Computed values

formula	symmetry	system	method	result
BeHgS2	No. 160	-	LDA	lowest optical phonon at the zone centre (negative if imaginary) 54.98 cm⁻¹
Sn2Cu3Pd3	No. 187	-	r2SCAN	lowest optical phonon at the zone centre (negative if imaginary) 56.53 cm⁻¹
SnNiTi	No. 216	keeping the HfNiSn lattice	PBE	lowest optical phonon at the zone centre (negative if imaginary) 189.2 cm⁻¹
2H delafossite AlAgO2	-	-	PBEsol	lowest optical phonon at the zone centre (negative if imaginary) 48.55 cm⁻¹; mean lattice thermal conductivity at 300 K 41.90 W/(m K); lattice thermal conductivity across the c axis at 300 K 45.50 W/(m K); lattice thermal conductivity along the c axis at 300 K 34.71 W/(m K); mean lattice thermal conductivity at 300 K with a single isotope of each element 42.44 W/(m K)
delafossite ScCuO2	R-3m	at 7.5 GPa	PBEsol	lowest optical phonon at the zone centre (negative if imaginary) 125.4 cm⁻¹
L12 ScPt3	Pm-3m	-	LDA	lowest optical phonon at the zone centre (negative if imaginary) 128.3 cm⁻¹
RuCuAgTi	No. 99	-	MACE-MPA-0 (machine-learned potential)	lowest optical phonon at the zone centre (negative if imaginary) 93.48 cm⁻¹
ZrSnCa2O6	No. 225	15 GPa	PBEsol	lowest optical phonon at the zone centre (negative if imaginary) -269.9 cm⁻¹
TaAlBiKO6	No. 99	-	MACE-MPA-0 (machine-learned potential)	lowest optical phonon at the zone centre (negative if imaginary) -71.23 cm⁻¹
AgZnSb	No. 216	-	PET-OMAD-S (machine-learned potential)	lowest optical phonon at the zone centre (negative if imaginary) 89.19 cm⁻¹
B2 YMg	-	uniaxial ε_[110] = +2.4%, ε_⊥ = 0	MEAM (force field)	lowest optical phonon at the zone centre (negative if imaginary) 144.8 cm⁻¹
ordered In0.5Sc0.5N	No. 156	-	PET-MAD-S 1.6 (machine-learned potential)	lowest optical phonon at the zone centre (negative if imaginary) 128.4 cm⁻¹